r2SCAN meta-GGA predicts that PtRuCrMo (Pmmm) has a unit cell volume (Z = 1) of 57.04 Å³ and a volume per atom of 14.26 Å³.
r2SCAN+rVV10 predicts that InLa2Rb3S6 (C2/m) has a unit-cell volume (24 atoms) of 687.8 Å³ and a volume per atom of 28.66 Å³.
DFT (PBEsol) predicts that Lu4PtAuAg2 (R-3m) has a cell volume (hexagonal axes) of 493.6 Å³ and a number of atoms in the cell of 24.
MACE-MPA-0 (machine-learned potential) predicts that La5As4Sb (C2/m) has a volume of the conventional unit cell of 617.3 Å³ and a number of formula units Z of 2.
DFT (PBEsol) predicts that La3SO3 (R-3) has a unit cell volume (hexagonal axes, Z = 6) of 856.5 Å³ and a volume per atom of 20.39 Å³.
DFT (PBEsol) predicts that Ni5MnPd2Pt4Fe4 (P2/m) has a unit cell volume of 203.5 Å³ and a number of atoms in the cell of 16.
GAM gives NiSc2Li (P4/mmm) a conventional cell volume (Z = 1) of 75.14 Å³ and a volume per atom of 18.79 Å³.
PET-MAD-S 1.6 (machine-learned potential) predicts that PbSnSeTe (Pm) has a conventional cell volume of 128.1 Å³, a number of formula units Z of 1 and a volume per atom of 32.02 Å³.
PET-OMat-S (machine-learned potential) predicts that Pt2FeMn (P4/mmm) has a unit cell volume (Z = 1) of 51.71 Å³ and a volume per atom of 12.93 Å³.
MS-B86bl predicts that Ru4Y3Sb (C2/m) has a unit cell volume of 297.3 Å³ and a number of formula units Z of 2.
SevenNet-l3i5 (machine-learned potential) predicts that PbCSi6 (R3m) has a unit cell volume (hexagonal axes, Z = 3) of 476.0 Å³ and a volume per atom of 19.83 Å³.
HSE06 hybrid DFT gives GaNbO4 (C2/m) a cell volume of 297.3 Å³ and a number of atoms in the cell of 24.
r2SCAN meta-GGA gives AuSr2N (Cmcm) a cell volume V of 375.5 Å³ and a number of atoms in the cell of 16.
DFT (PBEsol) predicts that MgCd5Se6 (R3) has a volume of the unit cell (hexagonal axes) of 1001 Å³, a number of formula units Z of 3 and a volume per atom of 27.79 Å³.
DFT (PBEsol) gives WTaN2 (Imm2) a unit-cell volume of 82.88 Å³, a number of formula units Z of 2 and a volume per atom of 10.36 Å³.
vdW-DF2 gives CsKCa2Sb2 (P4mm) a unit cell volume of 261.8 Å³ and a number of formula units Z of 1.
MS-B86bl gives BaAuGe3 (I4mm) a volume of the conventional unit cell of 225.6 Å³, a number of formula units Z of 2 and a volume per atom of 22.56 Å³.
N12 predicts that RbCsZnO2 (I4mm) has a unit cell volume (10 atoms) of 252.6 Å³.
PBE+U gives Nb6FePb2O18 (R3) a cell volume V (hexagonal axes) of 1196 Å³ and a number of atoms in the cell of 81.
r2SCAN+rVV10 predicts that Pu2LaCs3S6 (C2/m) has a conventional cell volume (24 atoms) of 741.4 Å³.
DFT (PBE) predicts that Sc3TiFe2Si4 (Cm) has a unit cell volume of 313.6 Å³ and a number of atoms in the cell of 20.
DFT (PBEsol) predicts that wurtzite zinc(II) selenide has a unit cell volume of 89.31 Å³, a number of formula units Z of 2 and a volume per atom of 22.33 Å³.
DFT-LDA gives Sc2InGaN4 (Fmmm) a unit cell volume of 700.0 Å³ and a number of formula units Z of 8.
DFT (PBEsol) gives Hg3ZnTe4 (Amm2) a cell volume of 524.7 Å³, a number of formula units Z of 2 and a volume per atom of 32.79 Å³.